Calculated properties

With PBEsol+DMFT, we obtain for Si4 Ti1 W1 (F222) a largest lasting moment of a d shell in the paramagnet of 0.080 μB, a largest instantaneous moment of a d shell of 1.635 μB and a mass enhancement of the quasiparticles of 1.059.
With PBEsol+DMFT, we obtain for Ge5 Nb3 Sn1 (C2) a largest lasting moment of a d shell in the paramagnet of 0.077 μB, a largest instantaneous moment of a d shell of 1.740 μB and a mass enhancement of the quasiparticles of 1.083.
Calculations on N3 V4 (R3̄m) (fixed Ti₄N₃ cell) with PBEsol+DMFT yield a largest lasting moment of a d shell in the paramagnet of 0.491 μB, a largest instantaneous moment of a d shell of 1.859 μB and a mass enhancement of the quasiparticles of 1.533.
With PBEsol+DMFT, we obtain for Pt1 Rh1 Ta1 Zn1 (I4̄m2) a largest lasting moment of a d shell in the paramagnet of 0.000 μB, a largest instantaneous moment of a d shell of 1.190 μB and a mass enhancement of the quasiparticles of 1.026.
Calculations on L10 CoPt (P4/mmm) (biaxially strained by -2.25% in the (001) plane) with PBEsol+DMFT yield a largest lasting moment of a d shell in the paramagnet of 1.141 μB, a largest instantaneous moment of a d shell of 1.751 μB and a mass enhancement of the quasiparticles of 2.532.
Calculations on Co4Ag3 (I4/mmm) with PBEsol+DMFT yield a largest lasting moment of a d shell in the paramagnet of 1.118 μB, a largest instantaneous moment of a d shell of 1.699 μB and a mass enhancement of the quasiparticles of 3.480.
With PBEsol+DMFT, we obtain for Ag3 Cu1 Ni1 (Cm) (at 16 GPa) a largest lasting moment of a d shell in the paramagnet of 0.199 μB, a largest instantaneous moment of a d shell of 0.957 μB and a mass enhancement of the quasiparticles of 1.534.
With PBEsol+DMFT, we obtain for a neutral O vacancy in MnC6N6H8O2 (C2/m) (46-atom cell) a largest lasting moment of a d shell in the paramagnet of 4.789 μB and a largest instantaneous moment of a d shell of 4.811 μB.
Calculations on In3 Rh2 Sn1 (Fmm2) with PBEsol+DMFT yield a largest lasting moment of a d shell in the paramagnet of 0.048 μB, a largest instantaneous moment of a d shell of 1.143 μB and a mass enhancement of the quasiparticles of 1.054.
With PBEsol+DMFT, we obtain for Al2 Mn1 Ti1(1 1 0) surface (P4/mmm) (5.9-Å-thick slab) a largest lasting moment of a d shell in the paramagnet of 3.374 μB and a largest instantaneous moment of a d shell of 3.539 μB.
Calculations on Ni3Cu4 (C2/m) with PBEsol+DMFT yield a largest lasting moment of a d shell in the paramagnet of 0.344 μB, a largest instantaneous moment of a d shell of 1.001 μB and a mass enhancement of the quasiparticles of 2.130.
With PBEsol+DMFT, we obtain for La1 Ni1 Pt1 Si1 (R3m) a largest lasting moment of a d shell in the paramagnet of 0.034 μB, a largest instantaneous moment of a d shell of 0.991 μB and a mass enhancement of the quasiparticles of 1.083.
With PBEsol+DMFT, we obtain for Al4 Mn1 Pt3 Y2 (P4̄m2) a largest lasting moment of a d shell in the paramagnet of 3.245 μB and a largest instantaneous moment of a d shell of 3.451 μB.
With PBEsol+DMFT, we obtain for Co1 Ir1 Os4 Si2 (P4̄m2) a largest lasting moment of a d shell in the paramagnet of 0.138 μB, a largest instantaneous moment of a d shell of 1.416 μB and a mass enhancement of the quasiparticles of 1.084.
With PBEsol+DMFT, we obtain for Al1 Fe1 Ru1 Ti1(1 1 0) surface (F4̄3m) (4.2-Å-thick slab) a largest lasting moment of a d shell in the paramagnet of 1.293 μB, a largest instantaneous moment of a d shell of 2.062 μB and a mass enhancement of the quasiparticles of 2.450.
Calculations on Ni3Ag5Au4In4 (P-43m) with PBEsol+DMFT yield a largest lasting moment of a d shell in the paramagnet of 0.121 μB, a largest instantaneous moment of a d shell of 0.961 μB and a mass enhancement of the quasiparticles of 1.333.